Simulation summary

B3LYP predicts that marcasite-type OsSb$_2$ has a volume of the unit cell of 134.7 Å³, a number of formula units Z of 2 and a volume per atom of 22.45 Å³.
GGA-PBEsol predicts that tetragonal intermetallic HfAu (space group P4/nmm, No. 129) has a volume of the unit cell (4 atoms) of 75.36 Å³ and a volume per atom of 18.84 Å³.
r2SCAN+SOC predicts that Ca2Al2In (space group Immm) has a unit cell volume (Z = 2) of 258.9 Å³.
r²SCAN predicts that tetragonal intermetallic GdGaAl$_3$ (space group I4mm, No. 107) has a unit-cell volume of 194.7 Å³ and a number of atoms in the cell of 10.
r²SCAN predicts that rhombohedral Ba$_2$PbV$_2$O$_8$ (barium lead vanadium oxide) (space group R$\bar{3}$m, No. 166) has a unit cell volume (hexagonal axes) of 606.1 Å³ and a number of atoms in the cell of 39.
PET-MAD-S 1.6 (machine-learned potential) gives Si2CGe (space group R3m) a unit-cell volume (hexagonal axes, 24 atoms) of 364.5 Å³ and a volume per atom of 15.19 Å³.
GGA-PBE predicts that Tl4In4I3ClBr4 (space group I4mm) has a cell volume of 1140 Å³, a number of atoms in the cell of 32 and a volume per atom of 35.64 Å³.
LDA gives cuprite Cu$_2$O a unit cell volume of 73.27 Å³, a number of formula units Z of 2 and a volume per atom of 12.21 Å³.
HSE gives cubic ordered Mg$_{0.5}$Zn$_{0.5}$Pt$_3$ (space group Fm$\bar{3}$m, No. 225) a unit cell volume (32 atoms) of 476.1 Å³.
r2SCAN+D3(BJ) predicts that cubic NaAg$_3$I$_4$ (sodium silver iodide) (space group P$\bar{4}$3m, No. 215) has a cell volume V of 295.2 Å³ and a number of atoms in the cell of 8.
LDA gives MnVS4 (space group Cmmm) a volume of the conventional unit cell of 186.9 Å³ and a number of atoms in the cell of 12.
GGA-PBEsol gives tetragonal intermetallic TiCo$_3$ (space group I4/mmm, No. 139) (remark: doubtful) a unit-cell volume (16 atoms) of 177.3 Å³ and a volume per atom of 11.08 Å³.